{"formula": "Pd6As", "sg": "#123", "xc": "r2SCAN, quasi-harmonic to first order", "mean linear thermal expansion at 300 K by r2SCAN [10⁻⁶/K]": 12.2, "mean linear thermal expansion from 300 to 1000 K by r2SCAN [10⁻⁶/K]": 12.8, "mean Grüneisen parameter at 300 K by r2SCAN": 2.35, "thermal pressure coefficient at 300 K by r2SCAN [MPa/K]": 6.05}